Simulation summary

crystal, symmetry, case, functional, remark, result
triclinic Bi3In2, "P1, #1", -, r2SCAN+rVV10, -, average QTAIM atomic volume of In 26.5 Å³; average QTAIM atomic volume of Bi 34.7 Å³
"amorphous ZrO2 covered by crystalline Mo3W, with 2 O/nm² at the interface", -, -, r2SCAN, a learned potential made the glass; this method failed its lab check, gate electrode EWF 3.873 eV
MgCd3S3Se, P1, "Cu substituting for Cd (next to 3 S and 1 Se), 1 in 12", HSE06, -, substitution energy E_sub 1.66 eV
tetragonal NiPd3, "I4/mmm, #139", -, MEAM (force field), -, c44 77.13 GPa; VRH Poisson's ratio 0.372; longitudinal sound speed in the polycrystalline material 4.835 km s⁻¹; transverse sound velocity vt of the polycrystalline aggregate 2.185 km s⁻¹; Debye temperature from elastic wave velocities 304.4 K
monoclinic ZrTl2Br6, "C2/m, #12", "lead-for-thallium substitution, 1 of 8 replaced", PBEsol, -, substitution energy E_sub 1.25 eV
tetragonal GaAuSrSe3, "P4cc, #103", -, r2SCAN, -, mass per unit volume 6.41 g/cc; cohesive energy per atom 3.71 eV per atom
cubic SnNiSc, "F-43m, #216", -, MACE-MPA-0 (machine-learned potential), -, enthalpy of formation -0.62 eV per atom
monoclinic In5Ni2Y4, "P2/m, #10", -, r2SCAN, -, stiffness coefficient c44 40.7 GPa; stiffness coefficient c55 30.2 GPa; stiffness coefficient c66 47.8 GPa; stiffness coefficient c15 -5.3 GPa; stiffness coefficient c25 -0.2 GPa; stiffness coefficient c35 3.5 GPa
cubic CdSrCs2Cl6, "Fm-3m, #225", -, PBEsol, -, VRH Poisson's ratio 0.320; longitudinal sound speed in the polycrystalline material 3.505 km s⁻¹; transverse sound velocity vt of the polycrystalline aggregate 1.803 km s⁻¹; Debye temperature from elastic wave velocities 190.5 K
La(001) bonded to Ta2O5(100), -, -, r2SCAN+rVV10 with HSE06 band edges, -, Schottky barrier height for electrons 0.39 eV
orthorhombic SnBaOS, "Pbcm, #57", -, r2SCAN+rVV10 shifted to the HSE06 gap, -, refractive index n along [100] at λ = 589 nm 2.35; refractive index along the b axis at 589 nm 2.50; RI at 589 nm (along c) 2.38
tetragonal MnGe2SeTe2, "I4/mmm, #139", -, PBEsol, not the ground state, enthalpy of formation -0.07 eV per atom
tetragonal AuPtNi2, "P4/mmm, #123", -, r2SCAN, -, site-projected magnetic moment of Ni 0.85 μ_B; site-projected magnetic moment of Pt 0.40 μ_B
tetragonal AuPd2Lu5, "P4/ncc, #130", interstitial hydrogen, r2SCAN, -, interstitial hydrogen binding energy 1.22 eV; ΔV_rel(H_i) 0.2 Å³; total magnetic moment of the cell with one extra H atom relative to the pristine cell 0.00 μ_B
tetragonal BaB2S, "P4/mmm, #123", -, r2SCAN+rVV10, -, shear modulus 42 GPa; elastic modulus 106 GPa
monoclinic CoZnCa3O6, "C2/c, #15", -, r2SCAN+U, -, magnetic moment per atom 0.00 μB per atom
(310)-oriented tetragonal NbTi4C4 surface, "I4/m, #87", -, r2SCAN, -, γ_surf 2.07 J/m^2
BaMgPtGe2, I-4m2, -, r2SCAN, -, average volume per atom 22.2 Å3/atom
tetragonal Au4Ag5Pd, "P4/mmm, #123", -, r2SCAN, -, CIELAB lightness L* 89; a* -3; b* value 23; C* (CIELAB color) 23
tetragonal NiVBaP2, "I-4m2, #119", -, r2SCAN, -, enthalpy of formation -1.04 eV per atom
monoclinic MgCuBaF7, "P2_1/c, #14", -, r2SCAN, -, linear pressure coefficient of Eg -16.2 meV/GPa; calculated derivative of the band gap with respect to ln V 1.07 eV; calculated volume deformation potential of the minimum direct band gap 1.10 eV; slope of ln(magnetic moment) vs. ln(volume) 0.03; incompressibility K 66.4 GPa
"chalcopyrite CuAlTe2(001)/tetragonal InGaAs2(001) [zincblende (100)] junction, lattice match 4", -, -, r2SCAN+rVV10, -, distance between the closest film and substrate atoms 2.34 Å
TaCo2Ga, Fm-3m, -3.6% biaxial strain in the (001) plane, PET-OMat-S (machine-learned potential), -, wavenumber of the lowest-lying optical phonon at the Brillouin zone centre (negative if imaginary) 148.7 cm-1
hexagonal Ga3Ir2Sc3, "P-62m, #189", -, r2SCAN, -, CIELAB lightness L* 80; a* 3; b* value 6; C* (CIELAB color) 7